Calculated properties

r²SCAN gives CuMgP2O7 (P-1, #2) (at 600 K) a median free path (heat carriers) of 12 nm, a median speed (heat carriers) of 3.5 km/s and a median lifetime (heat carriers) of 2.6 ps.
r2SCAN+rVV10 predicts that K4ZnAs2 (R-3m, #166) (at 300 K) has a median free path (heat carriers) of 14 nm, a median speed (heat carriers) of 1.9 km/s and a median lifetime (heat carriers) of 6.8 ps.
r²SCAN predicts that LaHfSbO6 (P312, #149) (at 300 K) has a median free path (heat carriers) of 29 nm, a median speed (heat carriers) of 2.6 km/s and a median lifetime (heat carriers) of 11 ps.
r²SCAN predicts that Mg2ZnSe2S (Cmc21, #36) (at 300 K) has a median free path (heat carriers) of 150 nm, a median speed (heat carriers) of 2.2 km/s and a median lifetime (heat carriers) of 59 ps.
r²SCAN gives Sr2TiO(PO4)2 (Cc, #9) (at 600 K) a median free path (heat carriers) of 1.7 nm, a median speed (heat carriers) of 3.1 km/s and a median lifetime (heat carriers) of 0.82 ps.
r²SCAN gives hauerite (MnS2) (Pa-3, #205) (at 600 K) a median free path (heat carriers) of 15 nm, a median speed (heat carriers) of 3.0 km/s and a median lifetime (heat carriers) of 3.9 ps.
r2SCAN+rVV10 predicts that NiPt2Se6 (C2/m, #12) (at 300 K) has a median free path (heat carriers) of 130 nm, a median speed (heat carriers) of 2.4 km/s and a median lifetime (heat carriers) of 44 ps.
r2SCAN+rVV10 predicts that LiBaBi (P63/mmc, #194) (at 600 K) has a median free path (heat carriers) of 14 nm, a median speed (heat carriers) of 1.5 km/s and a median lifetime (heat carriers) of 8.2 ps.